| crystal | space group | theory | remark | result |
|---|---|---|---|---|
| Pd₈MgSb₂ | P4/mmm | DFT-r2SCAN | - | total magnetic moment 0.00 μB per formula unit |
| AuCu₂Ge | P4/mmm | DFT-r2SCAN | - | magnetic moment 0.00 μB per formula unit |
| U₃O₇F | Amm2 | r²SCAN+U | - | net magnetisation 0.00 μB per formula unit |
| Co₃ZnS₄ | P-4m2 | DFT-r2SCAN | - | magnetic moment per formula unit 0.00 μB |
| PtIr₃Tm₂B₄ | C2 | DFT-PBE | 4f moments left out | magnetic moment 0.00 μB per formula unit |
| KU2S2F4 | I4/mmm | DFT-r2SCAN | the magnetic order is undecided | total spin moment 5.00 μB per formula unit |
| wolframite-type NiMoO4 | P2/c | PBEsol+U | other calculations of this phase find no net moment | total magnetic moment per formula unit 2.00 μB |
| Hg3BeS4 | I-42m | HSE06+D3 | - | magnetic moment 0.00 μB per formula unit |
| InTlSeS | R3m | r²SCAN+rVV10 | - | net magnetic moment 0.00 μB/formula unit |
| LiTaMoO6 | P-421m | DFT-r2SCAN | - | magnetic moment 0.00 μB/formula unit |
| CoGa2S4 | I-4 | DFT-r2SCAN | - | net magnetic moment 0.00 μB per formula unit |
| VLa₂CdO₆ | R-3 | DFT-PBEsol | another spin order may be lower | magnetic moment 1.0 μB per formula unit |